DFT results

Crystal  Symmetry  System  Method  Work function φ [eV]
HfZr2FeCu2Al3  Amm2  (010) surface, ending in Zr over Cu  r2SCAN  3.48
VNiB  Cmcm  (111) surface, no spin  r2SCAN  4.88
Chevrel phase Mo6InS8(10-11) surface  -  terminated by S over MoS  r2SCAN  5.32
PdCoZr4(110) surface  No. 124  9.1-Å-thick slab  r²SCAN+rVV10  3.36
Al4NiYGe2(11-20) surface  No. 166  6.1-Å-thick slab  r2SCAN  4.27
NiPd2  -  (001) slab, slab thickness ca. 12 Å, Miller indices {110} in the underlying cubic lattice, Cu substitution at the outermost Pd positions  LDA  4.74
ZnRuO4  Cmmm  (100) surface  r2SCAN  6.74
PtDySi(210) surface  No. 62  -  r2SCAN  3.84
Ca3Mg2In2  -  (001) film, about 10 Å thick (on the ordered crystal's own axes), with Ba for the outermost Ca  PBEsol  2.07
PtCe(001) surface  No. 63  terminated by PtCe over PtCe  r2SCAN  3.04
CaLaMgZn  P4mm  (100) surface, ending in CaLa over MgZn  r2SCAN  2.76
CoSc2SiGe(010) surface  No. 12  3.9-Å-thick slab  PBEsol  4.00
Al6PtCa(101) surface  No. 123  -  r2SCAN  3.70
Ga2Ni2ScLa(10-10) surface  No. 164  terminated by NiGa over NiGa  r2SCAN  4.27
MgAuZn2  I-4m2  (100) surface, 6.1 Å film  AM05  3.65
ZrWO4  I41/amd  (110) surface, 7.0 Å film  HSE06  3.33
Cu3Pt2(110) surface  No. 84  8.2-Å-thick slab  r²SCAN+SOC  4.81
RhCrTi2(110) surface  No. 123  -  r2SCAN  4.33
Cr3In2O8(110) surface  No. 12  terminated by O over O and In  r2SCAN  4.85
Cu2CdSnTeSe3  Cm  (110) surface, ending in half a plane of Te over Cu  r²SCAN+rVV10  5.37
Hf2NbTe6  -  neutral Te vacancy (next to 3 Hf) in a sheet, 27-atom cell  PBEsol  4.75
Bi4Sr10O3(101) surface  No. 139  terminated by half a plane of SrO over Sr, SrO and Sr  r²SCAN+rVV10  2.79
Ag6MgF12  R-3  (3-1-21) surface  r2SCAN  6.61
Al3Ca2Si4(001) surface  No. 36  terminated by half a plane of Ca over Al  r2SCAN  3.47
Pd4Ni2Ge2Si  Amm2  (010) surface, 21.7 Å film  HISS  4.66
Cu2Ni3Ru(11-20) surface  No. 156  6.3-Å-thick slab  PBEsol  4.63
ReUC2(111) surface  No. 62  terminated by C (out of UC) over U, Re, C, Re, U (out of UC) and 4 C  r2SCAN  3.59
Mg2Au3Zn  P4/mmm  (100) surface, ending in Mg2Zn over 3 Au  r2SCAN  3.35
Ru2EuGe2(103) surface  No. 139  terminated by Ru over Ge  r2SCAN  4.06
YRh5  P6/mmm  (20-21) surface  r2SCAN  4.26
FeYSi2(001) surface  No. 11  terminated by Si over Y  r2SCAN  4.55
Tb3Mn3Ga2Si  P-62m  (10-10) surface, ending in half a plane of Tb over Ga, Mn, TbMnSi and Mn  r2SCAN  3.53